{"compound": "Np3 P4 Zr1", "space_group": "Cmmm", "method": "DFT (r2SCAN)", "unscreened plasma frequency [eV]": 3.26, "root-mean-square Fermi velocity [×10⁵ m/s]": 4.18, "ρλ [×10⁻¹⁶ Ω m²]": 22.3, "lowest Drude plasma frequency [eV]": 2.92, "maximum Drude plasma frequency [eV]": 3.63, "figure of merit ρλ along the optimal transport axis [×10⁻¹⁶ Ω m²]": 18.7}
{"compound": "Au1 Bi1 Cu1", "space_group": "P-3m1", "method": "r2SCAN+rVV10", "strain ε of the layer when freed from the bulk [%]": 2.2, "interlayer distance in the bulk crystal [angstrom]": 8.54, "d_min (interlayer, atom to atom) [angstrom]": 3.48}
{"compound": "Eu1 O8 Ti1 V2", "space_group": "C2", "method": "DFT (r2SCAN)", "⟨V_Bader⟩(Eu) [Å3]": 17.9, "⟨V_Bader⟩(Ti) [Å3]": 6.9, "⟨V_Bader⟩(V) [Å3]": 7.7, "⟨V_Bader⟩(O) [Å3]": 15.9}
{"compound": "Ca3 Ge4 Rh2", "space_group": "C2/m", "method": "DFT (r2SCAN)", "real relative permittivity (n² − k²) at 633 nm": 1.4, "ε″(633 nm)": 17}
{"compound": "Ca2 Pa1 Rb3 Se6", "space_group": "C2/m", "method": "r2SCAN+rVV10", "average net Bader charge per Rb atom [e]": 0.79, "average net Bader charge per Ca atom [e]": 1.50, "average net Bader charge per Pa atom [e]": 2.21, "average net Bader charge per Se atom [e]": -1.26}
{"compound": "amorphous Sb34Te36S30", "method": "r2SCAN+rVV10", "remark": "a learned potential made the glass", "density ρ [g/cc]": 5.089, "tensile modulus [GPa]": 20.150, "average coordination number": 2.507, "average bond length [angstrom]": 2.694, "formation energy [eV per atom]": -0.088}
{"compound": "Cr1 N2", "space_group": "P-6m2", "method": "HSE06+SOC", "Seebeck coefficient S of the undoped material at 300 K [uV/K]": 146, "Seebeck coefficient S of the undoped material at 600 K [uV/K]": 82, "Seebeck coefficient S of the undoped material at 900 K [uV/K]": 61}
{"compound": "AgAlTe2", "space_group": "I-42d", "system": "Mg on Al's site", "method": "r2SCAN+rVV10 with HSE06 band edges", "ε(0/1−) − Ev [eV]": 0.07, "Ec − ε(0/1−) [eV]": 2.05}
{"compound": "Bi6 La5 Sr1", "space_group": "C2/m", "method": "r2SCAN+rVV10", "remark": "metallic, and in good metals electrons carry most of the heat", "Pugh's ratio B/G": 2.11, "longitudinal speed of sound [km s⁻¹]": 3.22, "S-wave velocity VS [km s⁻¹]": 1.73, "vm [km s⁻¹]": 1.94, "Debye temperature (ΘD) [K]": 173, "κph,min [W/m-K]": 0.34}
{"compound": "amorphous HfO2", "system": "interstitial Pt", "method": "hybrid DFT (HSE06)", "remark": "this method failed its lab check; a learned potential made the glass", "standard deviation of the (+4/+3) charge transition level above the VBM across sites [eV]": 0.54, "standard deviation of the (+3/+2) charge transition level above the VBM across sites [eV]": 0.13, "standard deviation of the (+2/+1) charge transition level above the VBM across sites [eV]": 0.31, "standard deviation of the (+1/0) charge transition level above the VBM across sites [eV]": 0.27, "standard deviation of the (0/-1) charge transition level above the VBM across sites [eV]": 0.23, "standard deviation of the (+4/+2) charge transition level above the VBM across sites [eV]": 0.29}
{"compound": "4H-SiC/a-La0.6Si0.4O1.03N0.44 interface", "method": "dielectric-dependent PBE0", "remark": "a learned potential made the glass", "computed gate dielectric bandgap [eV]": 4.41}
{"compound": "Au1 Pb4 Pt3 Sr2", "space_group": "P-4m2", "method": "SevenNet-l3i5 (machine-learned potential)", "ΔEf [eV per atom]": -0.49}
{"compound": "Pd3 Sr4 Zn1", "space_group": "Pmm2", "method": "DFT (r2SCAN)", "compression modulus [GPa]": 36}
{"compound": "MoRh2Pt", "space_group": "Amm2", "method": "DFT (r2SCAN)", "single-crystal elastic constant C11 [GPa]": 492, "single-crystal elastic constant C12 [GPa]": 213, "single-crystal elastic constant C13 [GPa]": 204, "single-crystal elastic constant C22 [GPa]": 454, "single-crystal elastic constant C23 [GPa]": 200, "single-crystal elastic constant C33 [GPa]": 456}
{"compound": "orthorhombic SiSe2", "system": "Si 2p XPS peak, reference: silicon, in space group 227", "method": "DFT (r2SCAN)", "binding energy relative to the valence band maximum [eV]": 100.54, "chemical shift of the core level [eV]": 1.75, "ΔBE (initial-state contribution) [eV]": 1.17, "relaxation contribution to the binding energy shift [eV]": 0.58}
{"compound": "ZnSiO3", "space_group": "Pnma", "lab value": "ZnSiO3 (phase not stated): formation enthalpy = -1262 kJ/mol", "method": "PBE0", "ΔEf [eV per atom]": -2.15}
{"compound": "full-Heusler MgPd2Sb", "system": "Bi_Sb, 1 in 8", "method": "DFT (r2SCAN)", "substitution energy [eV]": 0.53}
{"compound": "monoclinic NbTe2", "space_group": "C2/m", "method": "rev-vdW-DF2", "N(E) within ~0.2 eV of EF [states/eV per atom]": 0.422}
{"compound": "Ir1 Ru2 Y3", "space_group": "P4/mmm", "method": "DFT (r2SCAN)", "interband imaginary permittivity ε″ at 0.5 eV": 83, "interband imaginary permittivity ε″ at 0.75 eV": 27, "interband imaginary permittivity ε″ at 1 eV": 13, "interband imaginary permittivity ε″ at 1.25 eV": 9.8, "interband imaginary permittivity ε″ at 1.5 eV": 11, "interband imaginary permittivity ε″ at 2 eV": 9.9}
{"compound": "Hf1 Mn3 Pt12", "space_group": "P4/mmm", "method": "DFT (r2SCAN)", "Hf 5d contribution to N(EF) in states per eV per Hf atom": 0.21, "Mn 3d contribution to N(EF) in states per eV per Mn atom": 0.19, "Pt 5d contribution to N(EF) in states per eV per Pt atom": 0.75}
{"compound": "MgRhZn2", "space_group": "P4/mmm", "method": "DFT (r2SCAN)", "maximum ρλ over the transport axes [×10⁻¹⁶ Ω m²]": 9.69}
{"compound": "TiNbCu2Ge4", "space_group": "P4mm", "method": "DFT (r2SCAN)", "Ti 3d contribution to N(EF) in states per eV per Ti atom": 0.54, "Nb 4d contribution to N(EF) in states per eV per Nb atom": 0.41, "Cu 3d contribution to N(EF) in states per eV per Cu atom": 0.049, "Ge 4s contribution to N(EF) in states per eV per Ge atom": 0.007, "Ge 4p contribution to N(EF) in states per eV per Ge atom": 0.10}
{"compound": "Mo1 O7 Te1 Zn2(101)", "space_group": "P21", "system": "outermost layer Zn, subsurface O", "method": "DFT (r2SCAN)", "filled surface-state position with respect to the VB maximum [eV]": 0.16, "direction-averaged surface stress (tensile positive) [N/m]": -0.3}
{"compound": "Th2Ta6O19", "space_group": "P63/mcm", "method": "DFT (r2SCAN)", "volume per atom [Å3/atom]": 13.1}
{"compound": "NiAs-type NbS", "space_group": "P63/mmc", "system": "started as NiAs type", "method": "PET-MAD-S 1.6 (machine-learned potential)", "elastic stiffness c44 [GPa]": 158.2, "Hill-averaged Poisson ratio": 0.269, "polycrystalline longitudinal elastic wave velocity vl [km s⁻¹]": 6.560, "speed of sound (shear waves, polycrystal) [km s⁻¹]": 3.686, "Debye temperature (elastic) [K]": 488.0}
{"compound": "Ca3 Sb2", "space_group": "P-3m1", "system": "Sb-121 Mossbauer data", "method": "r2SCAN+rVV10", "Sb Mössbauer isomer shift with respect to InSb [mm/s]": 1.46, "Sb Mössbauer quadrupole coupling constant e²qQ [mm/s]": -0.56, "Vzz(Sb) [×10²¹ V/m²]": 1.27, "asymmetry parameter η of the Sb EFG tensor": 0.00}
{"compound": "C3 Nb2 Sb3 Zr4", "space_group": "C2/c", "system": "Sb-121 Mossbauer data", "method": "DFT (r2SCAN)", "mean isomer shift δ with respect to InSb [mm/s]": 0.54}
{"compound": "Zr3Ga on amorphous SiO2", "method": "DFT (r2SCAN)", "remark": "a learned potential made the glass", "effective work function (EWF) [eV]": 3.797, "electrode work function (WF) after interface cleavage [eV]": 3.458, "ideal work of separation with unrelaxed surfaces [J m⁻²]": 2.225}
{"compound": "Cl2 Nb1 Se2", "space_group": "P-1", "method": "r2SCAN+SOC", "remark": "The undoped crystal's own electrons and holes change the coefficient by 10 μV/K or more up to 10¹⁸ per cm³ at 900 K, and the second set's often at heavier doping and lower temperature too. Those values hang on the gap, and on giving electrons and holes the same relaxation time. r2SCAN usually makes a gap too narrow. HSE06 gives these bands a gap of 1.87 eV", "intrinsic S at T = 600 K (DOS scattering model) [uV/K]": -369, "intrinsic S at T = 900 K (DOS scattering model) [uV/K]": -306}
{"compound": "B4 Ta1 V1", "space_group": "P6/mmm", "system": "2 + 2 superlattice", "method": "DFT (r2SCAN)", "volume per atom [Å3/atom]": 8.4}
{"compound": "non-crystalline ZnGaAlZrOx (Zn:Ga:Al:Zr = 52:24:17:7)", "method": "r2SCAN+rVV10", "remark": "a learned potential made the glass", "density ρ [g/cc]": 4.94}
{"compound": "Al1 Co1 Mn1 Ta1", "space_group": "F-43m", "system": "at 300 K", "method": "DFT (r2SCAN)", "upper cut-off frequency enclosing 50% of the integrated spectral thermal conductivity κ(ω) [cm-1]": 77, "upper cut-off frequency enclosing 90% of the integrated spectral thermal conductivity κ(ω) [cm-1]": 161}